| crystal | case | method | transition level above valence band (+2/+1) [eV] | transition level below conduction band (+2/+1) [eV] | transition level above valence band (+1/0) [eV] | transition level below conduction band (+1/0) [eV] | transition level above valence band (0/-2) [eV] | transition level below conduction band (0/-2) [eV] |
|---|---|---|---|---|---|---|---|---|
| olivine-type Mg2SiS4 | Si antisite on the Mg site, 4a site at (0, 0, 0) | DD-RSH-CAM | 2.13 | 2.66 | 2.29 | 2.50 | 4.62 | 0.17 |